Simulation summary

Formula, Space group, Method, Result
ordered Cd0.25Zn0.75O, No. 156, DFT-PBEsol, unit cell volume 102.8 Å³; number of atoms in the cell 8
lithium tellurite, No. 35, PBE+D3(BJ), unit cell volume 164.7 Å³; number of atoms in the cell 12
CaPbS2, No. 123, PET-OMAD-S (machine-learned potential), conventional cell volume (Z = 1) 96.97 Å³
CuAgAl2Se4, I-4, PET-MAD-S 1.6+D3(BJ) (machine-learned potential), cell volume 362.6 Å³; number of atoms in the cell 16; volume per atom 22.66 Å³
Cs2TlGdO4, No. 166, DFT-r2SCAN, "volume of the conventional unit cell (hexagonal axes, 24 atoms) 449.5 Å³"
ScNb3, No. 10, PET-OMat-S (machine-learned potential), unit cell volume 76.97 Å³; number of formula units Z 1
BaThCl6, No. 174, r²SCAN+rVV10, conventional cell volume (8 atoms) 226.6 Å³
CaGeS2O8, No. 166, DFT-r2SCAN, "unit cell volume (hexagonal axes, Z = 3) 435.5 Å³; volume per atom 12.10 Å³"
rhenium monosilicide, No. 198, DFT-r2SCAN, volume of the unit cell (Z = 4) 108.5 Å³
TiCo4Cu, F-43m, DFT-r2SCAN, unit-cell volume (24 atoms) 288.0 Å³
PtCu2, No. 225, LAK, unit cell volume 200.9 Å³; number of atoms in the cell 12
Ru3Rh3Al2, Pmmm, DFT-r2SCAN, unit cell volume 109.6 Å³; number of atoms in the cell 8
Zr2MoAu, No. 225, DFT (LDA), unit-cell volume 289.4 Å³; number of atoms in the cell 16; volume per atom 18.09 Å³
CrAs2S4, No. 2, DFT-PBEsol, volume of the unit cell 132.2 Å³; number of atoms in the cell 7; volume per atom 18.89 Å³
CaBaSe2, No. 166, PBEsol+D3(BJ), cell volume V (hexagonal axes) 347.6 Å³; number of formula units Z 3
NbMoB4, No. 191, DFT-PBE, conventional cell volume 54.18 Å³; number of formula units Z 1; volume per atom 9.030 Å³
NaLiLu2O4, No. 119, DFT-PBEsol, cell volume (16 atoms) 191.2 Å³
In8SnPb, No. 12, DFT-PBEsol, volume of the conventional unit cell (Z = 2) 524.2 Å³
Sc4ZrV2Fe8, No. 88, DFT-r2SCAN, conventional cell volume (Z = 4) 918.0 Å³
schafarzikite-type zinc antimonite, -, DFT-r2SCAN, cell volume 436.2 Å³; number of atoms in the cell 28; volume per atom 15.58 Å³
SrNi2As2, No. 139, RPBE, cell volume V (Z = 2) 191.0 Å³
AlIn3AsSb3, No. 160, DFT-PBEsol, conventional cell volume (hexagonal axes) 755.2 Å³; number of atoms in the cell 24
Ba2In2P2O, No. 139, MACE-MPA-0 (machine-learned potential), unit cell volume 363.6 Å³; number of atoms in the cell 14
SnPtS3Te, No. 156, HSE06+D3(BJ), unit cell volume 127.1 Å³; number of formula units Z 1